Calculations on a substitutional Zr impurity at the In site (ZrIn) in SnIn2ZnP4 [I-42m] (defect formation energy minimized over growth conditions) with r2SCAN with HSE06 band edges (remark: further charges may be stable) yield a defect formation energy ΔH_D,q (q = +1, E_F = E_V) of 1.12 eV, a defect formation energy ΔH_D,q (q = 0, E_F = E_V) of 2.24 eV and a defect formation energy ΔH_D,q (q = -1, E_F = E_V) of 4.03 eV.

Calculations on Sn4Cu2Rh [R-3m] with DFT (r2SCAN) yield an interband ε_2 at 3 eV of 14 and an interband ε_2 at 5 eV of 7.1.

Calculations on Bi6SeO12 [R-3] with DFT (r2SCAN) yield a pressure coefficient of the highest-frequency mode of 0.4 cm-1/GPa, a Grüneisen constant of the highest-frequency vibration of 0.04, a minimum mode Grüneisen parameter γ_min (ω ≥ 50 cm-1) of -1.39 and a K of 72 GPa.

Calculations on Ga3CuAs2Se2 [P-4m2] (calculated at 600 K) with DFT (r2SCAN) yield a lattice contribution to the thermal conductivity of 4.8 W m⁻¹ K⁻¹, an isotopically pure lattice thermal conductivity of 4.8 W m⁻¹ K⁻¹, a lattice contribution to the thermal conductivity with 100 nm grains of 2.8 W m⁻¹ K⁻¹, a lattice thermal diffusivity (D_lat) of 2.6 mm²/s, a volumetric heat capacity at constant volume of 1.83 MJ/(m³ K) and a heat-capacity-weighted mean anharmonic linewidth relative to frequency (%) of 3.1.

With DFT (r2SCAN), we obtain for YRuB2 [Pnma] a resistivity–mean free path product along the worst axis of 25.2 ×10⁻¹⁶ Ω m².

Calculations on a neutral O self-interstitial (O_i) in TaGaO4 [Pnc2] (24-atom simulation cell, with respect to the elemental phases) with r2SCAN+D3(BJ)-ATM yield a ΔE_f of 1.8 eV.

With r2SCAN+U, we obtain for Na2LiMnCO7P [P21/m] an electron effective mass at 14° from the a axis of 0.56 m_0, an electron effective mass m_e* along the b direction of 0.60 m_0 and an electron effective mass along a direction 14° from the reciprocal axis c* of 0.62 m_0.

Calculations on amorphous ZnO-SnO2-Ga2O3 (molar ratio 55.5:39.8:4.7) with r2SCAN+rVV10 (remark: a learned potential made the glass) yield a ρ of 6.074 g cm⁻³, a Young's modulus (Y) of 109.850 GPa, an avg. CN of cations of 4.988, an average bond length of 2.021 Å and a formation energy relative to the pure elements of -1.700 eV atom⁻¹.

Calculations on FeK3As2O6 [P-3m1] with r2SCAN+U yield an average electron effective mass of 6.30 m_0.

Calculations on B3 BeTe(110)/cubic GaP(110) with r2SCAN+rVV10 yield a work of separation (WoS) of 1.63 J/m², a closest atomic contact across the interface of 2.13 Å and an interface dipole of -0.17 eV.

With derived from HSE06, and from the study of a defect (r2SCAN, against HSE06's band edges), we obtain for a substitutional Li impurity at the Mg site (LiMg) in SnMg2GeP4 [I-4] a ΔE between dopant acceptor level E_A and nearest band edge of 0.09 eV.

With DFT (r2SCAN), we obtain for RhNiCr2 [P4/mmm] a volume-normalised absorption cross-section of a small spherical particle in water over 400–700 nm of 8.4 μm²/μm³ and a volume-normalised absorption cross-section of a small spherical particle in water over 700–1350 nm of 4.3 μm²/μm³.

Calculations on MoIr2 [Pnma] with DFT (r2SCAN) yield a L* of 83, a CIELAB a* of 0.00, a CIE b* of -2 and a C* (CIELAB color) of 2.

Calculations on orthorhombic CdP2 (+1.2% biaxial strain parallel to (001)) with hybrid DFT (HSE06) yield a minimum optical phonon frequency ω_min at the Γ point (imaginary modes negative) of 59.67 cm-1.

Calculations on ThSe2Cl2 [C2/m] ((001) plane strained biaxially by +3%, remaining dimensions unchanged) with HSE06+D3(BJ) yield a minimum optical phonon frequency ω_min at the Γ point (imaginary modes negative) of 28.99 cm-1.

Calculations on PtPd5La8 [I-4] with DFT (r2SCAN) yield a free-carrier plasma frequency of 1.77 eV, an rms Fermi velocity ⟨v_F²⟩^(1/2) of 1.78 ×10⁵ m/s, a resistivity–mean free path product (ρλ) of 31.3 ×10⁻¹⁶ Ω m², a ħω_p,min of 1.66 eV, a maximum plasma energy ħω_p of 1.82 eV and a resistivity × MFP along the best axis of 30.1 ×10⁻¹⁶ Ω m².